formula, symmetry, functional, result
Sc2Ru3Ga, Cmmm, PBEsol, unit-cell volume 179.5 Å³; number of atoms in the cell 12; volume per atom 14.96 Å³
SnPt6Te, I4mm, r2SCAN, unit-cell volume 840.5 Å³; number of formula units Z 6
Y4Ni3FeO12, P-1, r2SCAN+U, volume of the conventional unit cell 216.4 Å³; number of formula units Z 1
KAgThS3, Cmcm, r2SCAN+rVV10, unit cell volume (Z = 4) 614.6 Å³; volume per atom 25.61 Å³
PtSnP, P21/c, r2SCAN, conventional cell volume 232.1 Å³; number of formula units Z 4
ZrSnO4, P21/c, r2SCAN+rVV10, conventional cell volume (12 atoms) 136.5 Å³; volume per atom 11.38 Å³
In6PAs4Sb, P3m1, GFN1-xTB (tight binding), unit-cell volume 345.3 Å³; number of atoms in the cell 12
Ag2SO4, Fddd, r2SCAN+rVV10, volume of the unit cell 725.8 Å³; number of formula units Z 8; volume per atom 12.96 Å³
zinc blende BeS, F-43m, PBE+D3, cell volume 112.9 Å³; number of atoms in the cell 8
Ag2Sc3Mg, P4/mmm, OFR2, unit cell volume 123.5 Å³; number of atoms in the cell 6
MgGeO2, Pm, PBE, cell volume V 245.1 Å³; number of formula units Z 4; volume per atom 15.32 Å³
V8PdMg7O16, P-1, HSE06, volume of the unit cell (Z = 2) 625.3 Å³
Nb4Ni, Fmmm, r2SCAN, volume of the unit cell 328.9 Å³; number of formula units Z 4; volume per atom 16.44 Å³
Ga4P3Bi, I-42m, GFN1-xTB (tight binding), volume of the unit cell (Z = 2) 411.5 Å³
ordered Al0.75Ga0.25N, I-42m, vdW-DF3-opt1, volume of the unit cell (16 atoms) 172.3 Å³
PdRhAs, P4/nmm, PET-OMat-S (machine-learned potential), unit-cell volume 95.36 Å³; number of atoms in the cell 6
LaCa3Ge2, Pmc21, PBEsol, unit-cell volume (12 atoms) 330.1 Å³
NbNi12In3, P4/mmm, PBE, volume of the unit cell (16 atoms) 205.1 Å³
Zr2Co2Si, C2/c, r2SCAN, cell volume 304.2 Å³; number of formula units Z 4
Ni4Pt2PdCoGe2Si2, I4mm, r2SCAN+rVV10, unit-cell volume (Z = 2) 301.4 Å³
Rh5HfY4, P4/mmm, MACE-MPA-0 (machine-learned potential), volume of the conventional unit cell (Z = 1) 197.9 Å³
AlIrV6, Pm-3, HSE06, cell volume (8 atoms) 106.1 Å³; volume per atom 13.27 Å³
PdMg3, P63/mmc, r2SCAN, cell volume V 155.1 Å³; number of atoms in the cell 8
AlB2-type Ga2Ba, -, optB88-vdW, cell volume V 86.68 Å³; number of atoms in the cell 3
potarite (HgPd), P4/mmm, LDA, volume of the conventional unit cell 32.73 Å³; number of formula units Z 1; volume per atom 16.36 Å³
Li2RbCsTe2, P4mm, r2SCAN+D4, conventional cell volume 203.1 Å³; number of formula units Z 1
CoAuZn3, P3m1, LDA, unit cell volume (Z = 1) 71.99 Å³
Mg2SrSb2, P-3m1, PBEsol, cell volume (Z = 1) 148.5 Å³
Cd4ZnSe4S, I-4, HSE06, unit-cell volume 540.4 Å³; number of formula units Z 2
Pt8SrBa3, R3m, r2SCAN, cell volume V (hexagonal axes) 753.1 Å³; number of formula units Z 3; volume per atom 20.92 Å³
rock salt ZrC, Fm-3m, PBE, conventional cell volume 104.5 Å³; number of atoms in the cell 8; volume per atom 13.06 Å³
ordered Si0.5Sn0.25Ge0.25, P21/m, GFN1-xTB (tight binding), unit cell volume (16 atoms) 398.2 Å³